First-principles data

Calculations on Ba2SrIn2As3P (Cm) with PBEsol yield a cell volume of 514.6 Å³ and a number of formula units Z of 2.

With MACE-MPA-0+D3(BJ) (machine-learned potential), we obtain for LaY3Al4O12 (Im-3m) a unit cell volume (40 atoms) of 409.6 Å³.

Calculations on cubic rubidium hexabromostannate with PBEsol+D3 yield a unit cell volume (36 atoms) of 1139 Å³ and a volume per atom of 31.64 Å³.

With HSE06, we obtain for Ca2Ir4ZnSn3 (P-4m2) a volume of the unit cell of 205.4 Å³ and a number of formula units Z of 1.

With r2SCAN, we obtain for CuBe (P213) a cell volume of 78.24 Å³ and a number of formula units Z of 4.

Calculations on Ti5W (Cmmm) with r2SCAN+SOC yield a volume of the unit cell (Z = 2) of 203.8 Å³.

Calculations on PdNiGeSi (P21/m) with PET-OMat-S (machine-learned potential) yield a unit-cell volume of 115.7 Å³, a number of formula units Z of 2 and a volume per atom of 14.46 Å³.

Calculations on Ca2AuPd (P4/mmm) with HSE12s yield a unit cell volume of 94.03 Å³ and a number of formula units Z of 1.